Computed values

Q: What does r2SCAN+rVV10 give for Na2ZnSnSe4 (space group C2)?
A: The density is 4.32 g/cm³, the energy above competing phases is 30 meV/atom and the cohesive energy is 3.17 eV/atom.

Task: estimate the r2SCAN result for CaHfTa2O8 (space group P2, No. 3).
Answer: density 7.93 g/cm³, energy above competing phases 35 meV/atom and cohesive energy 7.31 eV/atom

Task: estimate the r2SCAN result for Lu2U3O10 (space group C2/m, No. 12).
Answer: density 10.77 g/cm³, cohesive energy 7.29 eV/atom and states at Fermi level 0.30 per eV per atom

Task: estimate the r2SCAN+rVV10 result for CuInSiTe4 (space group I-4, No. 82).
Answer: density 5.51 g/cm³, energy above competing phases 18 meV/atom and cohesive energy 3.31 eV/atom

Task: estimate the PBE result for α-quartz SiO2 (space group P3221).
Answer: density 2.49 g/cm³, energy above competing phases 10 meV/atom and cohesive energy 6.38 eV/atom
Experiment gives it a density of 2.65 g/cm³ (β-quartz (low-temperature form, trigonal), 293 K) and a cohesive energy of 6.41 eV per atom (α-quartz).

Task: estimate the PBE result for WNiB2 (space group Pnma).
Answer: density 11.84 g/cm³, cohesive energy 6.75 eV/atom and states at Fermi level 0.24 per eV per atom

Task: estimate the PBE result for Rb3SrCa2Bi3 (space group Pmmn, No. 59).
Answer: density 4.26 g/cm³, energy above competing phases -9 meV/atom and cohesive energy 2.41 eV/atom

Q: What does r2SCAN give for Rb2Ba(O2)2 (space group I-42d, No. 122)?
A: The density is 4.30 g/cm³, the energy above competing phases is 30 meV/atom and the cohesive energy is 3.64 eV/atom.

Task: estimate the r2SCAN+U result for CsCrCl3 (cesium chromium trichloride) (space group C2/c, No. 15).
Answer: density 3.36 g/cm³ and energy above competing phases -24 meV/atom

Q: What does vdW-DF-cx give for K7O2Br3 (space group I4/mmm, No. 139)?
A: The density is 2.54 g/cm³ and the energy above competing phases is -1 meV/atom.

Task: estimate the r2SCAN result for elpasolite Rb2NaLuF6.
Answer: density 4.76 g/cm³, energy above competing phases -13 meV/atom and cohesive energy 4.77 eV/atom

Q: What does r2SCAN give for Li4ZnSeS2 (space group I-4m2, No. 119)?
A: The density is 2.85 g/cm³, the energy above competing phases is 76 meV/atom and the cohesive energy is 3.30 eV/atom.

Task: estimate the r2SCAN+rVV10 result for TaPt2 (space group Cmcm, No. 63).
Answer: density 19.82 g/cm³, energy above competing phases -67 meV/atom, cohesive energy 7.68 eV/atom and states at Fermi level 0.34 per eV per atom

Q: What does r2SCAN+rVV10 give for Th2NbN3 (space group Immm, No. 71)?
A: The density is 10.72 g/cm³, the cohesive energy is 7.27 eV/atom and the states at Fermi level is 0.381 per eV per atom.

Task: estimate the r2SCAN result for Ba3MgO4 (space group P2_1/m, No. 11).
Answer: density 5.77 g/cm³ and cohesive energy 5.13 eV/atom

Task: estimate the r2SCAN result for P2S8 (space group P1, No. 1).
Answer: density 2.01 g/cm³, energy above competing phases 88 meV/atom and cohesive energy 3.11 eV/atom